When WO₂(TeO₃) (Cc, monoclinic) is calculated with r2SCAN, the splitting of the top two valence bands is 0.15 eV.